Q: What does r2SCAN+U+rVV10 give for Rb2CuMnI6 (space group Cm)?
A: The n(I 5p) per atom summed over filled states is 5.5 and the I 5p-band center vs. E_F (occupied states) is -1.95 eV.

Q: What does r2SCAN with HSE06 band edges give for O-site F (F_O) in orthorhombic LaLuO3 (Wyckoff 4c, x = 0.45, y = 0.25, z = 0.62) (remark: further charges may be stable)?
A: The no-phonon line energy for hole trapping by the defect in charge state -1 is 5.02 eV, the relaxation energy for hole capture in charge state -1 is 1.17 eV, the mean phonon energy E_ph for capture of a hole by the -1 charge state is 37 meV, the lower limit on the Huang–Rhys factor for hole capture by a center of charge -1 is 31.9, the classical hole capture barrier (q = -1) is 3.18 eV and the luminescence band maximum for radiative capture of a hole by the defect with charge -1 is 3.85 eV.

Task: estimate the r2SCAN + SOC result for Ni2RuCu (space group P4/mmm).
Answer: spin part of the magnetisation 0.23 T

Q: What does DFT (r2SCAN) give for Cu3Ag (space group P21/m)?
A: The ⟨q_Bader⟩(Cu) is 0.05 e and the ⟨q_Bader⟩(Ag) is -0.15 e.